Simulation summary

HSE run on perovskite CaS3Zr in Pnma finished: calculated smallest direct band-gap energy Eg,dir = 2.03 eV, calculated band gap with SOC = 2.01 eV
r²SCAN run on Mg-Rh-Pt-In compound Mg3RhPt2In3 in P-62m finished: shear modulus G = 22.2 GPa, Young modulus = 61.0 GPa, Poisson ratio = 0.37, theoretical density = 9.03 g cm⁻³, modulus of hydrostatic compression = 56.1 GPa, universal elastic anisotropy (AU) = 7.4
HSE run on gadolinium yttrium sulfide (GdYS3) in Pnma finished: calculated bandgap = 1.56 eV
PBE0 run on indium gallium zinc oxide (InGaZnO4) in P2/m, W_In-F_i complex, ordered alloy phase (remark: W_In(+3) may not be converged; F_i can rearrange into a lower defect) finished: association energy ((W_In–F_i)²⁺ formed from W_In³⁺ + F_i⁻, positive means attraction) = 1.47 eV
r²SCAN+rVV10 run on F5HRu in C2/c finished: largest local spin moment inside an integration sphere = 1.08 μB, min E(other magnetic orders) − min E(altermagnetic orders) = -0.4 meV per magnetic atom
r²SCAN run on Tb-Ni-Al compound Tb3Ni6Al2 in Im-3m finished: stiffness matrix element C11 = 160 GPa, stiffness matrix element C12 = 82.3 GPa, stiffness matrix element C44 = 67.6 GPa
r²SCAN with HSE06 band edges run on Sr2Al6O11 in Pnnm, Cl on O's site, site 4g at 0.06 0.3 0 (remark: further charges may be stable) finished: (-/+) level relative to the valence band maximum = 4.91 eV, (-/+) level's depth below the conduction band minimum = 1.02 eV
r²SCAN run on Rh-Ir-Cu compound RhIrCu in P4/nmm finished: N_4d(EF) of Rh in states/(eV·Rh atom) = 1.18, N_5d(EF) of Ir in states/(eV·Ir atom) = 0.86, N_3d(EF) of Cu in states/(eV·Cu atom) = 0.24
HSE run on SrCu in R-3m, -1% uniaxial strain along [0001] finished: lowest optical phonon frequency at Γ (imaginary shown as negative) = 69.31 cm-1
HSE run on ω-Ti (remark: without LO-TO splitting) finished: top zone-centre optical mode = 251 cm-1
r²SCAN run on Ca11Fe2N10 in Cm finished: ∂Eg/∂p = -68.9 meV/GPa, calculated V(dE_g/dV) = 3.97 eV, calculated V(∂Eg^dir/∂V) = 3.97 eV, volume dependence of the magnetic moment, ∂ln m/∂ln V = 0.24, modulus of hydrostatic compression = 57.6 GPa
r²SCAN run on KHf2(AsO4)3 in R-3c finished: average electron effective mass = 0.56 m₀
Boltzmann equation in PET-MAD, on a structure that the potential relaxed and DFT didn't run on Cs3TaTe4 in Pnma, temperature: 300 finished: mean frequency-normalised phonon linewidth at 300 K from MLIP-based Boltzmann transport = 11.44 %
rVV10 run on CGePb10 in P3m1 finished: average volume per atom = 38.4 Å³ per atom
r²SCAN run on Ni8GeSi7 in P-1, at 600 K (remark: metallic, and in good metals electrons carry most of the heat; the lattice part leaves out scattering by electrons, so may be too high) finished: κph = 3.8 W/mK, lattice thermal conductivity without isotope scattering = 3.8 W/mK, κL at 100 nm grain size = 3.1 W/mK, lattice contribution to the thermal diffusivity = 1.1 mm²/s, isochoric heat capacity Cv = 3.32 MJ/(m³ K), mode-heat-capacity-weighted average anharmonic linewidth as a percentage of frequency = 2.4
r²SCAN+rVV10 run on Mg(NO3)2·2H2O in P21/c finished: mean force-constant self-term for Mg = 177 N/m, mean force-constant self-term for N = 968 N/m, mean force-constant self-term for H = 282 N/m, mean force-constant self-term for O = 450 N/m
r²SCAN run on vanadium nickel silicide (VNiSi) in Pnma finished: Δa/a (%) per 1% ΔV/V = 0.27, percent change in lattice parameter b per 1% change in volume = 0.49, per cent change in c-axis length for a unit-cell volume change of 1 per cent = 0.24
HSE06+SOC run on Mg6Se5S in C2/m, electrons finished: (PF/τ)_max (300 K) = 7.1 ×10¹⁰ W/(m K² s), (PF/τ)_max (600 K) = 20 ×10¹⁰ W/(m K² s), (PF/τ)_max (900 K) = 36 ×10¹⁰ W/(m K² s)
GGA-PBEsol run on S2Sc6Se3Si in C2/m, In_Sc (site 2 of 2), 1 in every 18 substituted finished: substitution energy = 3.53 eV
MS-B86bl run on Al4As3N in Pm-3m finished: calculated bandgap = 0.00 eV
r²SCAN run on Ta-W-Ru compound Ta6W3Ru in P2_1/m finished: bulk elastic modulus = 251 GPa
HSE run on potassium rubidium beryllium antimonide (K3RbBeSb2) in R3m finished: calculated bandgap = 1.62 eV
DD-RSH-CAM run on BO12S3Y in C2/c, Cl_O, 8f site, fractional coordinates 0.15, 0.15, 0.32 finished: (-/+) level relative to the valence band maximum = 5.55 eV, (-/+) level's depth below the conduction band minimum = 5.05 eV
rigid-ion Morse (force field) run on barium lithium oxide (BaLi2O2) in I4_1/amd finished: average volume per atom = 16.3 Å³ per atom
r²SCAN+SOC run on calcite-type BInO3 in R-3c, electron carriers finished: (PF/τ)_max (300 K) = 2.9 ×10¹⁰ W/(m K² s), (PF/τ)_max (600 K) = 8.0 ×10¹⁰ W/(m K² s), (PF/τ)_max (900 K) = 14 ×10¹⁰ W/(m K² s)
r²SCAN+D3(BJ) run on Ru-Al compound RuAl2 in Fddd, Hf_Al, 1 in every 16 substituted finished: substitution energy = 1.69 eV
a learned potential, on a structure that the potential relaxed and DFT didn't run on Cu-Cd-Zn-Pb compound Cu4Cd2Zn5Pb in P4/mbm finished: mean atomic volume of the structure optimised with a machine-learned potential and not with DFT = 15.76 Å³ per atom, ΔEf with both energy and relaxation from an ML potential instead of DFT = -0.019 eV/atom, MLIP energy above competing phases (MLIP-relaxed structure, no DFT relaxation) = 77 meV per atom
r²SCAN+rVV10 run on Ge5Te6 in R-3m finished: theoretical density = 6.31 g cm⁻³
r²SCAN+rVV10 run on As7In8Sb in F-43m (remark: may be too low, without LO-TO splitting) finished: phonon cut-off frequency ν_max = 226 cm-1
r²SCAN run on δ′-NTi2 in I4_1/amd, +2% biaxial strain parallel to (001) (remark: without LO-TO splitting) finished: top zone-centre optical mode = 640 cm-1
r²SCAN run on LiNb3O8 in P21/c finished: a-axis lattice thermal conductivity at 300 K (r2SCAN, phonon BTE) = 2.42 W/mK, BTE-calculated b-direction phonon thermal conductivity κph at 300 K in r2SCAN = 3.41 W/mK, lattice thermal conductivity κL in the c direction at 300 K from the phonon BTE with the r2SCAN functional = 2.37 W/mK, cutoff MFP giving half of the total lattice thermal conductivity at 300 K by the BTE with the r2SCAN meta-GGA = 23.8 nm, isotopically pure average lattice thermal conductivity at 300 K (r2SCAN, BTE) = 2.70 W/mK, r2SCAN BTE 4ph share of heat-carrying phonon scattering at T = 300 K = 6.9 %
r²SCAN run on ScNiRu2C in P4/mmm finished: ħω_p (intraband, unscreened) = 3.07 eV, smallest principal value of unscreened ħω_p = 1.84 eV, first (lowest) plasmon energy = 14.03 eV, solar absorptance of an opaque sample = 47 %, visible light transmittance of a 10 nm film = 23 %, width of the hyperbolic region = 0.00 eV